DFT results

At the r2SCAN level, K3Na3CaMn12Ga4As12Te4 (P-3m1) shows a unit-cell volume (Z = 1) of 971.5 Å³.
At the r2SCAN+rVV10 level, CaCdSi2P4 (No. 82) shows a unit-cell volume of 343.8 Å³ and a number of formula units Z of 2.
According to rev-vdW-DF2, K2PtBr4 (P4/mmm) has a unit-cell volume of 230.7 Å³ and a number of formula units Z of 1.
According to PBEsol, ScInSSe (R3m) has a unit-cell volume (hexagonal axes) of 274.9 Å³, a number of atoms in the cell of 12 and a volume per atom of 22.91 Å³.
According to rev-vdW-DF2, lead(II) sulfide (No. 186) has a unit-cell volume of 235.4 Å³ and a number of atoms in the cell of 8.
At the r2SCAN+rVV10 level, Hg4B6O11 (C2) shows a unit-cell volume (Z = 2) of 531.3 Å³.
According to r2SCAN+rVV10, K2CaZn2Se4 (No. 12) has a unit-cell volume of 470.9 Å³ and a number of atoms in the cell of 18.
At the r2SCAN level, AgTe3 (No. 14) shows a unit-cell volume (16 atoms) of 552.8 Å³.
According to PET-OMat-S+D3(BJ) (machine-learned potential), Cu2ZnGeS3Te (P1) has a unit-cell volume (Z = 2) of 322.3 Å³.
According to r2SCAN, Y2RhAl3 (R-3m) has a unit-cell volume (hexagonal axes, Z = 3) of 344.2 Å³.
At the PET-OMat-S (machine-learned potential) level, NbCo6Ge4Si2 (No. 187) shows a unit-cell volume (Z = 1) of 164.5 Å³.
According to r2SCAN, KAsF6 (R-3) has a unit-cell volume (hexagonal axes) of 326.2 Å³ and a number of formula units Z of 3.
At the PBEsol level, La2FePdO6 (No. 148) (remark: not the ground state) shows a unit-cell volume (hexagonal axes, 30 atoms) of 361.0 Å³.
At the PET-MAD-S 1.6 (machine-learned potential) level, ordered Cs0.5Rb0.5GeF3 (No. 6) shows a unit-cell volume of 210.0 Å³, a number of atoms in the cell of 10 and a volume per atom of 21.00 Å³.
At the rVV10 level, ZrSnTeS2Se (No. 8) shows a unit-cell volume (24 atoms) of 657.1 Å³.
According to SevenNet-0 (machine-learned potential), tin dioxide (No. 4) has a unit-cell volume (Z = 4) of 266.0 Å³.